DFT results

compound	symmetry	method	result
Co2Ga4NiY	R-3m, no. 166	PBEsol	density of states N(E) averaged over approximately E_F ± 0.2 eV 0.573 states/eV per atom; polycrystalline shear modulus in the Voigt-Reuss-Hill approximation 54.40 GPa; aggregate Young's modulus Y (VRH) 142.3 GPa; elastic constant C11 245.7 GPa; elastic constant C12 101.7 GPa; elastic constant C13 70.08 GPa
BGa3P3Sb	P3m1, no. 156	LDA	density of states N(E) averaged over approximately E_F ± 0.2 eV 0.146 states/eV per atom